We ran PBE on Pd2GeSi in P2_1/m, #11 and found that its conventional cell volume is 128.0 Å³ and its number of atoms in the cell is 8.